Calculated properties

Formula	Space group	Theory	Remark	Result
monoclinic InSe	C2/m, monoclinic	r2SCAN+rVV10	-	unit cell volume 214.2 Å³; number of atoms in the cell 8
LiCo$_3$O$_6$	C2/m, monoclinic	r2SCAN	-	volume of the unit cell 194.8 Å³; number of atoms in the cell 20
La$_6$PdAu	I4/mmm, tetragonal	r2SCAN	-	conventional cell volume 484.8 Å³; number of formula units Z 2; volume per atom 30.30 Å³
MgMn$_5$As$_4$	P$\bar{3}$m1, trigonal	r2SCAN	-	unit cell volume 190.8 Å³; number of formula units Z 1
zincite (ZnO)	-	PET-MAD-S 1.6 (machine-learned potential)	-	unit cell volume 47.22 Å³; number of atoms in the cell 4
Cd2AuAg	Fm-3m	r2SCAN+SOC	-	unit cell volume 298.0 Å³; number of formula units Z 4; volume per atom 18.62 Å³
TaRuNi$_4$	F$\bar{4}$3m, cubic	HISS	doubtful	cell volume (Z = 4) 293.7 Å³
HfVCSi	R3m, rhombohedral	r2SCAN	-	volume of the unit cell (hexagonal axes, Z = 3) 163.5 Å³
K2SrZn2Se2S2	Cm	PBEsol	-	unit cell volume (18 atoms) 469.6 Å³
HfTi$_2$NbN$_4$	P4mm, tetragonal	PET-MAD-S 1.6 (machine-learned potential)	-	cell volume V (Z = 1) 83.93 Å³
MgCoO$_2$	Pmc2$_1$, orthorhombic	rigid-ion Morse (force field)	-	unit cell volume (8 atoms) 96.19 Å³
Pd$_2$PtSe$_2$Br$_2$	Immm, orthorhombic	r2SCAN+rVV10	-	volume of the unit cell (Z = 2) 330.1 Å³; volume per atom 23.58 Å³
NaZn(OH)3	P42bc	r2SCAN+rVV10	-	conventional cell volume (Z = 8) 592.6 Å³
Ca$_2$NH	P$\bar{3}$m1, trigonal	PBEsol	-	conventional cell volume (4 atoms) 63.18 Å³; volume per atom 15.80 Å³
Pb$_2$HfSnO$_6$	R3, rhombohedral	PBEsol	-	conventional cell volume (hexagonal axes) 497.4 Å³; number of atoms in the cell 30; volume per atom 16.58 Å³
AuSn$_2$Sb$_2$	C222, orthorhombic	r2SCAN	-	unit cell volume 528.6 Å³; number of atoms in the cell 20